Computed values

chalcopyrite CuInTe₂, (102) surface; r²SCAN; surface energy per unit area 0.38 J m-2
Rb₃Sn₄Br₁₂ (Im3̄); r2SCAN+rVV10; DOS at EF 0.14 per eV per atom
crystalline Hf₃Cd in contact with Al₂O₃, interfacial oxygen 4.5 nm⁻²; r2SCAN with HSE06 band edges (remark: a learned potential made the glass; doubtful); Schottky barrier height for holes 4.644 eV
La3InO6 (Cmc21); r²SCAN; centre of the most intense infrared absorption band 249 cm-1; intensity of the strongest infrared line 1795 km/mol; total infrared intensity 8270 km/mol; largest ωLO among the polar modes 610 cm-1
Ba₅Sb₂O₂ (C2/m); r2SCAN+rVV10 shifted to the HSE06 gap; calculated energy difference ΔE (absorption onset minus band gap) 0.07 eV; photon energy at which the direct absorption coefficient reaches 10 μm⁻¹ 2.12 eV; direct optical absorption coefficient α at λ = 589 nm 9.1 per μm; ideal solar cell efficiency for a 0.5 μm thick absorber with direct absorption only 27.8 %
LiRuGa2 (Fm-3m); RPA@r2SCAN; ΔHf -0.34 eV per atom
Fe3B2 (P4/mbm); GGA-PBEsol; ΔHf -0.34 eV per atom
amorphous Si₀.₅₃Zn₀.₃₈B₀.₀₉O₁.₅₇₅; r2SCAN+rVV10 (remark: a learned potential made the glass); mass density 3.146 g/cm^3; E-modulus 66.374 GPa; mean coordination of the cations 3.966; average bond distance 1.750 Å; ΔEf -2.491 eV per atom
CdAlSbSe (R3m), at 600 K; r2SCAN+rVV10; median free path of the heat carriers 29 nm; median vg (heat carriers) 2.0 km/s; median heat-carrier lifetime 14 ps
Nb₆GaSb (Pm3̄); r²SCAN; wavelength at the reflectance minimum 520 nm; reflectivity at the bottom of the spectral dip 53 %
MgMnGa2O6 (R3); r2SCAN + spin-orbit coupling; magnetocrystalline anisotropy energy per unit volume 0.013 MJ/m³; magneto-crystalline anisotropy energy E_MCA 0.0077 meV per magnetic atom
Na₂SrSn₄ (C2/c); r²SCAN; L* 78; colour parameter a* 0.00; b* (CIELAB color) -3; CIELAB chroma C* 3
MgSnPAs (I2₁2₁2₁); GGA-PBEsol; wavenumber of the lowest-lying optical phonon at the Brillouin zone centre (negative if imaginary) 68.48 cm-1
GdLuTi₄Ir₄ (P4/mmm), 1 + 1 superlattice; MACE-MPA-0 (machine-learned potential); ΔHf -0.82 eV per atom
Er₂CuGe₄O₁₂ (P1̄); r2SCAN+U; ΔHf -2.40 eV per atom
Ti₄NbC₄ (I4/m); r²SCAN; wavelength at the reflectance minimum 720 nm; reflectivity at the bottom of the spectral dip 52 %
Ba₃Bi₂CdO₉ (P3̄m1); r²SCAN; interband ε2 at 3 eV 1.6; interband ε2 at 5 eV 2.4
SiSeS (Ima2); r2SCAN+rVV10; stiffness coefficient c44 10.4 GPa; stiffness coefficient c55 5.6 GPa; stiffness coefficient c66 1.4 GPa
Mg₂PtSi₂ (C2/m); r²SCAN; wavelength at the reflectance minimum 480 nm; reflectivity at the bottom of the spectral dip 47 %
Ga2Se3 (P21/c); r2SCAN+rVV10; distance to the convex hull 31 meV per atom; E_coh 3.50 eV per atom; ρ 4.78 g/cm^3; vs experiment: Ga2Se3 (phase not stated): cohesive energy 3.37 eV per atom (heats of formation)
LuVO₃ perovskite; r2SCAN+U; stiffness coefficient c44 80.5 GPa; stiffness coefficient c55 101 GPa; stiffness coefficient c66 114 GPa
rutile VO₂ (P4₂/mnm), +3% shear strain between [001] and [100]; LDA; electronic DOS in a window of about ±0.2 eV centered on the Fermi energy 0.535 states/eV per atom; spin polarization near the Fermi level 83.62 %; largest local magnetic moment (spin contribution) 1.117 μB
ZnInPS (R3m), holes; r2SCAN + spin-orbit coupling; Seebeck coefficient α for a doping density of 1e+18/cm³ at 600 K 599 uV/K; Seebeck coefficient α for a doping density of 1e+19/cm³ at 600 K 403 uV/K; Seebeck coefficient α for a doping density of 1e+20/cm³ at 600 K 221 uV/K; Seebeck coefficient α for a doping density of 1e+21/cm³ at 600 K 73 uV/K
LaYSb (I4/mmm), 121Sb Mössbauer spectrum; r2SCAN+rVV10; Sb Mössbauer shift δ (w.r.t. InSb) 1.77 mm/s; Sb quadrupole coupling constant 0.30 mm/s; Vzz(Sb) -0.68 ×10²¹ V/m²; EFG asymmetry parameter η at the Sb site 0.00
Sr₂Ga₂Al (C2/m); r²SCAN; DOS at EF 0.48 per eV per atom
MgTi3O6 (R-3); r2SCAN+U; magnitude of the O quadrupole coupling constant 1.03 MHz; frequency of the uppermost O NQR line 0.306 MHz
K₂TlInTe₄ (I4̄2m); r2SCAN+rVV10; DOS-weighted average of E − E_VBM over occupied In 5s states -5.41 eV; number of electrons in occupied 5p states per In atom 1.7; number of electrons in occupied 5s states per Te atom 1.8; DOS-weighted average of E − E_VBM over occupied Te 5s states -10.22 eV; number of electrons in occupied 5p states per Te atom 4.6; DOS-weighted average of E − E_VBM over occupied Te 5p states -1.50 eV
Cu3CoS4 (P-43m); r²SCAN; magnitude of the Co quadrupole coupling constant 1.14 MHz; frequency of the uppermost Co NQR line 0.244 MHz; Vzz(S) 2.01 ×10²¹ V/m²; EFG asymmetry parameter η at the S site 0.79; magnitude of the S quadrupole coupling constant 3.38 MHz; frequency of the uppermost S NQR line 1.86 MHz
Ta₂FeB₂ (P4/mbm); GGA-PBEsol; electrical resistivity at 300 K 34.0 μΩ cm
Ba₂Ca₂Zn₃As₃F₅ (R3̄m); HSE; birefringence Δn (λ = 193 nm, HSE06 bands) 0.283; 193 nm refractive index calculated with the HSE06 hybrid functional 1.41
Ti₃W₂MoB₄ (Amm2); r²SCAN; bulk elastic modulus 267 GPa
sinoite (Si₂N₂O), P_Si–Hᵢ center; PBE0; E(0/2−) - E_VBM 5.64 eV